[r2SCAN+rVV10] tetragonal Ag₂AlSbTe₄ (space group I4̄): average Ag Bader charge = 0.16 e, average Al Bader charge = 1.98 e, average Sb Bader charge = 0.62 e, average Te Bader charge = -0.73 e
[DFT (r2SCAN)] tetragonal intermetallic Ta₈Co (space group I4/mmm): average Ta Bader charge = 0.11 e, average Co Bader charge = -0.88 e
[DFT (r2SCAN)] orthorhombic intermetallic Ta₂Nb₃Ru (space group Cmmm): average Ta Bader charge = -0.03 e, average Nb Bader charge = 0.45 e, average Ru Bader charge = -1.29 e
[r2SCAN+rVV10] BaAgScSe3 (space group P21/m): average Ag Bader charge = 0.16 e, average Ba Bader charge = 1.45 e, average Sc Bader charge = 1.81 e, average Se Bader charge = -1.14 e
[DFT (r2SCAN)] Y4ScIn2 (space group R-3m): average Y Bader charge = 1.10 e, average Sc Bader charge = 0.92 e, average In Bader charge = -2.67 e
[r2SCAN+rVV10] orthorhombic barium manganese tin selenide (BaMnSnSe₄) (space group Fdd2): average Ba Bader charge = 1.50 e, average Mn Bader charge = 1.12 e, average Sn Bader charge = 1.28 e, average Se Bader charge = -0.97 e
[r2SCAN+rVV10] RbGaS2 (space group C2/c): average Rb Bader charge = 0.83 e, average Ga Bader charge = 1.31 e, average S Bader charge = -1.07 e
[DFT (r2SCAN)] orthorhombic palladium platinum germanide (PdPtGe₂) (space group Pmn2₁): average Pd Bader charge = -0.30 e, average Pt Bader charge = -0.70 e, average Ge Bader charge = 0.50 e
[DFT (r2SCAN)] orthorhombic intermetallic CaCuZn₃ (space group Cmcm): average Ca Bader charge = 1.33 e, average Cu Bader charge = -0.39 e, average Zn Bader charge = -0.32 e
[r2SCAN+rVV10] RbGe2SbCl8 (space group P-1): average Rb Bader charge = 0.88 e, average Ge Bader charge = 1.18 e, average Sb Bader charge = 1.69 e, average Cl Bader charge = -0.62 e
[DFT (r2SCAN)] rhombohedral cesium barium zinc fluoride (Cs₂BaZn₃F₁₂) (space group R3̄m): average Cs Bader charge = 0.95 e, average Ba Bader charge = 1.75 e, average Zn Bader charge = 1.68 e, average F Bader charge = -0.72 e
[DFT (r2SCAN)] tetragonal calcium iridium gallium germanide (Ca₂Ir₄GaGe₃) (space group P4̄m2): average Ca Bader charge = 1.45 e, average Ir Bader charge = -1.12 e, average Ga Bader charge = 0.58 e, average Ge Bader charge = 0.33 e